DFT results

LuN(100)/tetragonal HfO2(001) by r²SCAN+rVV10 => work of interfacial separation 1.71 J m-2, shortest distance across the interface 2.14 Å, interface dipole barrier -2.61 eV
γ-Si3N4, (210) facet by r2SCAN => surface energy γ 3.2 J m-2 [expt.: Si3N4 (phase not stated): mean surface energy 1.8 J/m² (powder, clean, not oxidised)]